First-principles data

When RbNaSiO3 (space group Pc) is calculated with a learned potential, harmonic, on a structure that the potential relaxed and DFT didn't, the MLIP ratio of the top to the bottom of the first phonon gap (1 if gapless) is 1.02, the zero-point energy from a machine-learned potential is 70.9 meV per atom and the harmonic lattice entropy at 298 K from ML force field phonons is 137.4 J/(mol K).
When CaSO4 (space group I41/amd) is calculated with a learned potential, harmonic, on a structure that the potential relaxed and DFT didn't, the MLIP ratio of the top to the bottom of the first phonon gap (1 if gapless) is 1.13, the zero-point energy from a machine-learned potential is 94.6 meV per atom and the harmonic lattice entropy at 298 K from ML force field phonons is 98.4 J/(mol K). Experimentally, CaSO4 (insoluble form, Cmcm) has a standard entropy of 106.7 J/(mol K) (298 K).
We ran PET-OMAD, harmonic (on a structure that the potential relaxed and DFT didn't) on BaRu2Sb2 (space group I4/mmm) (element: Sb) and found that its MLIP ratio of the top to the bottom of the first phonon gap (1 if gapless) is 1, its zero-point energy from a machine-learned potential is 26.1 meV per atom, its harmonic lattice entropy at 298 K from ML force field phonons is 197.5 J/(mol K), its harmonic vibrational heat capacity at T = 298 K using a machine-learning force field (MLFF) is 119.0 J/(mol K), its Sb phonon band center (MLIP) is 147 cm-1 and its MLIP-predicted per-axis RMS thermal displacement of Sb atoms at 298 K is 0.099 Å.
We ran PET-OMat, harmonic (on a structure that the potential relaxed and DFT didn't) on NaNi2BeAs (space group P4/nmm) and found that its MLIP ratio of the top to the bottom of the first phonon gap (1 if gapless) is 1.54, its zero-point energy from a machine-learned potential is 42.2 meV per atom, its harmonic lattice entropy at 298 K from ML force field phonons is 138.5 J/(mol K) and its harmonic vibrational heat capacity at T = 298 K using a machine-learning force field (MLFF) is 111.0 J/(mol K).
We ran PET-MAD, harmonic, on a structure that the potential relaxed and DFT didn't on KBe2Sb2 (space group I4/mmm) and found that its MLIP ratio of the top to the bottom of the first phonon gap (1 if gapless) is 1.85, its zero-point energy from a machine-learned potential is 36.6 meV per atom and its harmonic lattice entropy at 298 K from ML force field phonons is 171.5 J/(mol K).
When Heusler Pd2HfAl (space group Fm-3m) is calculated with a learned potential, harmonic, on a structure that the potential relaxed and DFT didn't, the MLIP ratio of the top to the bottom of the first phonon gap (1 if gapless) is 1.51, the zero-point energy from a machine-learned potential is 25.3 meV per atom and the harmonic lattice entropy at 298 K from ML force field phonons is 162.0 J/(mol K).
We ran a learned potential, harmonic, on a structure that the potential relaxed and DFT didn't on Pb4B5P5O24 (space group R3) and found that its MLIP ratio of the top to the bottom of the first phonon gap (1 if gapless) is 1.14, its zero-point energy from a machine-learned potential is 102.8 meV per atom and its harmonic lattice entropy at 298 K from ML force field phonons is 593 J/(mol K).
We ran PET-MAD, harmonic (on a structure that the potential relaxed and DFT didn't) on Au3TlBi2 (space group P-6m2) and found that its MLIP ratio of the top to the bottom of the first phonon gap (1 if gapless) is 1, its zero-point energy from a machine-learned potential is 12.3 meV per atom, its harmonic lattice entropy at 298 K from ML force field phonons is 345.6 J/(mol K) and its harmonic vibrational heat capacity at T = 298 K using a machine-learning force field (MLFF) is 148.2 J/(mol K).